With GFN1-xTB (tight binding), we obtain for In5As4Sb (Imm2, no. 44) a unit cell volume of 585.7 Å³ and a number of formula units Z of 2.
Calculations on trigonal Te (P3221) with PBE+D3 yield a unit cell volume of 100.3 Å³ and a number of atoms in the cell of 3.
Calculations on Al2YScO6 (R32, no. 155) with SevenNet-l3i5 (machine-learned potential) yield a unit-cell volume (hexagonal axes) of 302.0 Å³, a number of atoms in the cell of 30 and a volume per atom of 10.07 Å³.
Calculations on WIn6O12 (R-3, no. 148) with r2SCAN meta-GGA yield a conventional cell volume (hexagonal axes, 57 atoms) of 706.7 Å³ and a volume per atom of 12.40 Å³.
Calculations on Zn4Ag8Sr (I4/mmm, no. 139) with r2SCAN meta-GGA yield a cell volume V of 463.3 Å³, a number of atoms in the cell of 26 and a volume per atom of 17.82 Å³.
Calculations on Ta3Ti (C2/m, no. 12) with DFT (PBEsol) yield a unit cell volume (8 atoms) of 138.8 Å³.
With r2SCAN meta-GGA, we obtain for Sn3SrO4 (P-62c, no. 190) a conventional cell volume (16 atoms) of 290.9 Å³ and a volume per atom of 18.18 Å³.
With r2SCAN meta-GGA, we obtain for titanium monocarbide (P-6m2, no. 187) a cell volume V of 21.50 Å³ and a number of formula units Z of 1.
Calculations on Zr2SbP (P63/mmc) with DFT (PBEsol) yield a unit cell volume (8 atoms) of 164.3 Å³.
Calculations on Cu4OF5 (Pmn21, no. 31) with r2SCAN meta-GGA yield a conventional cell volume of 231.2 Å³, a number of formula units Z of 2 and a volume per atom of 11.56 Å³.
Calculations on Ti2CuAl3 (P3m1) with MS-PBEl yield a cell volume V of 95.97 Å³ and a number of atoms in the cell of 6.
Calculations on Tm4Se3S3 (I213, no. 199) with r2SCAN meta-GGA yield a unit cell volume of 2076 Å³, a number of formula units Z of 8 and a volume per atom of 25.95 Å³.